| Compound | Symmetry | Case | Theory | Result |
|---|---|---|---|---|
| CoP | Pbca | (100) surface, no spin | r2SCAN meta-GGA | work function 5.28 eV |
| Na3BiO4 | P2/c | - | r2SCAN meta-GGA | elastic constant (C11) 117 GPa; elastic constant (C12) 32.1 GPa; elastic constant (C13) 36.2 GPa; elastic constant (C22) 134 GPa; elastic constant (C23) 41.7 GPa; elastic constant (C33) 152 GPa |
| Bi4Se2S | R-3m | - | r2SCAN+rVV10 | shear modulus 19 GPa; Young's modulus 48 GPa |
| monoclinic SrAl2SiO6 | No. 15 | - | r2SCAN shifted to the HSE06 gap | onset of direct absorption at 1 per μm 6.16 eV; calculated onset above band gap 0.48 eV; onset of direct absorption at 10 per μm 7.45 eV; direct absorption at 589 nm 0.00 per μm; efficiency of an ideal solar cell 0.5 μm thick by direct absorption 0.0 % |
| MnTiO3 | R3c | - | r2SCAN+U | electron mass (in the ab plane) 4.0 m_e; electron mass (along c) 2.7 m_e |
| tetragonal V4Ni5 | No. 139 | - | r2SCAN meta-GGA | plasma frequency 2.50 eV; rms Fermi velocity 1.67 ×10⁵ m/s; resistivity times mean free path 14.4 ×10⁻¹⁶ Ω m²; lowest plasma frequency 2.34 eV; highest plasma frequency 2.79 eV; resistivity times mean free path along best axis 12.0 ×10⁻¹⁶ Ω m² |
| orthorhombic CuPdO2 | No. 53 | - | r2SCAN meta-GGA | elastic constant (C11) 378 GPa; elastic constant (C12) 147 GPa; elastic constant (C13) 150 GPa; elastic constant (C22) 182 GPa; elastic constant (C23) 150 GPa; elastic constant (C33) 185 GPa |
| monoclinic Rb2PaPu2Se6 | No. 12 | - | r2SCAN+rVV10 shifted to the HSE06 gap | refractive index at long wavelengths 2.16; electronic permittivity 4.67; refractive index at 589 nm 2.36; birefringence at long wavelengths 0.255; birefringence at 589 nm 0.557; onset of direct absorption at 1 per μm 2.23 eV |